Simulation summary

MnNi3Se2S2 (Cmm2)
functional: PBEsol+DMFT
maximum dynamically screened moment of a d shell in the paramagnetic state: 0.164 Bohr magnetons
largest instantaneous d-shell moment m_inst: 2.036 Bohr magnetons
ratio of the quasiparticle effective mass to the band mass: 1.346

VMoCr2N4 (P-6m2, hexagonal), -0.75% (0001) biaxial strain
functional: PBEsol+DMFT
maximum dynamically screened moment of a d shell in the paramagnetic state: 0.562 Bohr magnetons
largest instantaneous d-shell moment m_inst: 1.956 Bohr magnetons
ratio of the quasiparticle effective mass to the band mass: 1.594

GaInMo2O8 (Imm2, orthorhombic), +1.5% shear deformation between [001] and [010]
functional: PBEsol+DMFT
maximum dynamically screened moment of a d shell in the paramagnetic state: 1.373 Bohr magnetons
largest instantaneous d-shell moment m_inst: 1.962 Bohr magnetons

NaRuFeP2 (I-4m2)
functional: PBEsol+DMFT
maximum dynamically screened moment of a d shell in the paramagnetic state: 0.391 Bohr magnetons
largest instantaneous d-shell moment m_inst: 1.742 Bohr magnetons
ratio of the quasiparticle effective mass to the band mass: 1.371